Simulation summary

Q: What does r²SCAN give for HgF$_2$ (Fm$\bar{3}$m)?
A: The mean net atomic charge of Hg from Bader analysis is 1.38 e and the mean net atomic charge of F from Bader analysis is -0.69 e.

Q: What does r²SCAN give for Zn2Ga (Fd-3m)?
A: The mean net atomic charge of Zn from Bader analysis is 0.00 e and the mean net atomic charge of Ga from Bader analysis is -0.01 e.

Task: estimate the r2SCAN+rVV10 result for SrSb2F10 (Cc).
Answer: mean net atomic charge of Sr from Bader analysis 1.77 e, mean net atomic charge of Sb from Bader analysis 2.84 e and mean net atomic charge of F from Bader analysis -0.74 e

Task: estimate the r²SCAN result for PaOS (P4/nmm).
Answer: mean net atomic charge of Pa from Bader analysis 2.48 e, mean net atomic charge of O from Bader analysis -1.30 e and mean net atomic charge of S from Bader analysis -1.18 e

Task: estimate the r²SCAN result for BiSn$_3$Zn$_4$Sr$_2$ (P$\bar{4}$m2).
Answer: mean net atomic charge of Sr from Bader analysis 1.42 e, mean net atomic charge of Zn from Bader analysis -0.10 e, mean net atomic charge of Sn from Bader analysis -0.66 e and mean net atomic charge of Bi from Bader analysis -0.49 e

Task: estimate the r2SCAN+rVV10 result for Pa$_2$O$_2$Se$_2$S (R$\bar{3}$m).
Answer: mean net atomic charge of Pa from Bader analysis 2.54 e, mean net atomic charge of O from Bader analysis -1.21 e, mean net atomic charge of Se from Bader analysis -0.77 e and mean net atomic charge of S from Bader analysis -1.12 e

Task: estimate the r²SCAN result for ZrSr$_2$F$_8$ (C2/m).
Answer: mean net atomic charge of Sr from Bader analysis 1.74 e, mean net atomic charge of Zr from Bader analysis 2.91 e and mean net atomic charge of F from Bader analysis -0.80 e

Task: estimate the r²SCAN result for NiVCaP$_2$ (I$\bar{4}$m2).
Answer: mean net atomic charge of Ca from Bader analysis 1.46 e, mean net atomic charge of V from Bader analysis 1.12 e, mean net atomic charge of Ni from Bader analysis -0.07 e and mean net atomic charge of P from Bader analysis -1.25 e